First-principles data

In2Ga4Te5Se (Cm), sheet, 1 layer by r2SCAN+D3(BJ) => harmonic average of the effective mass of holes over crystal directions 0.363 m0
CdInPSe (R3m, No. 160), holes by r2SCAN + SOC (remark: The undoped crystal's own electrons and holes change the coefficient by 10 μV/K or more up to 10¹⁸ per cm³ at 900 K, and the second set's often at heavier doping and lower temperature too. Those values hang on the gap, and on giving electrons and holes the same relaxation time. r2SCAN usually makes a gap too narrow. HSE06 gives these bands a gap of 1.29 eV) => max. power factor/τ (T = 300 K) 11 ×10¹⁰ W/(m K² s), max. power factor/τ (T = 600 K) 35 ×10¹⁰ W/(m K² s), max. power factor/τ (T = 900 K) 64 ×10¹⁰ W/(m K² s)
melt-quenched amorphous ZnO–Ga₂O₃–SiO₂ (69 mol% ZnO, 19 mol% Ga₂O₃, 11.9 mol% SiO₂) by r2SCAN+rVV10 (remark: a learned potential made the glass) => harmonic lattice specific heat CV at 100 K 0.233 J/g·K, harmonic lattice specific heat CV at 150 K 0.333 J/g·K, harmonic lattice specific heat CV at 200 K 0.410 J/g·K, harmonic lattice specific heat CV at 250 K 0.468 J/g·K, harmonic lattice specific heat CV at room temperature 0.511 J/g·K, harmonic lattice specific heat CV at 400 K 0.568 J/g·K
AcUN₃ (Pm-3m, No. 221) by DFT-r2SCAN => principal EFG component Vzz at the Ac site 0.00 ×10²¹ V/m², principal EFG component Vzz at the U site 0.00 ×10²¹ V/m², principal EFG component Vzz at the N site -2.13 ×10²¹ V/m², (Vxx − Vyy)/Vzz at the N site 0.00, absolute value of the nuclear quadrupole coupling constant of nitrogen 1.05 MHz, N NQR frequency ν_NQR (highest line) 0.789 MHz
HfZr₃Cu₄ (Cm, No. 8) by DFT-r2SCAN => average QTAIM atomic volume of Hf 16.5 Å3, average QTAIM atomic volume of Zr 16.1 Å3, average QTAIM atomic volume of Cu 18.2 Å3
scacchite (MnCl₂) (R-3m, No. 166) by rVV10 => a-axis lattice constant 3.685 Å, c 17.304 Å; vs observed: a = 3.686 Å (CdCl2 type)
NbIr3 (Pm-3m), at 2 GPa by PET-OMAD-S (machine-learned potential) => lowest q = 0 optical phonon frequency ν_opt (minus sign if imaginary) 137.2 cm^-1
Ag₂BeSiSe₄ (I-4, No. 82) by DFT-HSE06 => theoretical energy gap 2.48 eV